CuMgS2 [P-6m2]
functional: PBE
cell volume V: 245.9 Å³
number of formula units Z: 3
volume per atom: 20.49 Å³

YScAl2C2O2 [#166]
functional: r²SCAN
unit cell volume (hexagonal axes): 300.2 Å³
number of atoms in the cell: 24

BeZrTa2N4 [#10]
functional: r²SCAN
unit-cell volume: 167.2 Å³
number of atoms in the cell: 16
volume per atom: 10.45 Å³

SrAg2 [#191]
functional: HSE06
unit cell volume (Z = 1): 82.60 Å³

PtAu2Cu4 [#65]
functional: MS1
cell volume: 193.1 Å³
number of atoms in the cell: 14
volume per atom: 13.79 Å³

GeC5Si2 [#8]
functional: r²SCAN
volume of the unit cell (16 atoms): 151.9 Å³

SnGeSi [#12]
functional: PBEsol
unit cell volume: 303.2 Å³
number of atoms in the cell: 12
volume per atom: 25.27 Å³

In2GaAlAs4 [#115]
functional: PET-OMat-S+D3(BJ) (machine-learned potential)
unit cell volume: 204.6 Å³
number of atoms in the cell: 8
volume per atom: 25.57 Å³

RbKAg2Te2 [#164]
functional: PBEsol
unit cell volume: 192.4 Å³
number of formula units Z: 1

K3TlTiO2F4 [#107]
functional: r²SCAN+rVV10
conventional cell volume: 362.6 Å³
number of formula units Z: 2

Cs4AuIBrCl [#10]
functional: r²SCAN
volume of the conventional unit cell: 396.2 Å³
number of formula units Z: 1

BaSrF2 [#166]
functional: PET-MAD-S 1.6 (machine-learned potential)
unit-cell volume (hexagonal axes): 340.9 Å³
number of formula units Z: 3

InGaSb2 [Pmn21]
functional: LDA
cell volume: 245.5 Å³
number of atoms in the cell: 8
volume per atom: 30.69 Å³

AlB2-type vanadium diboride [#191]
functional: PBEsol
unit cell volume: 23.00 Å³
number of atoms in the cell: 3
volume per atom: 7.668 Å³

Nb4Ru3 [#148]
functional: PBE
unit cell volume (hexagonal axes, 42 atoms): 680.0 Å³

Gd2BeO4 [Cmc21]
functional: r²SCAN
cell volume (Z = 4): 347.5 Å³